First-principles data

formula & symmetry & method & remark & energy of mixing from WTe2 and WS2 in the Pmn21 structure [meV/atom] \\
\hline
ordered WTe$_{0.75}$S$_{1.25}$ & Pm, monoclinic & MS-PBEl & doubtful: it includes the strain energy of another functional's geometry & -20.00 \\